Computed values

C₃₄H₂₂N₆O₁₄Zn₄ in P-1 by HSE06 hybrid DFT => computed band gap 4.17 eV
UFeB₄ in Pbam by r2SCAN meta-GGA => average volume per atom 9.6 A^3/atom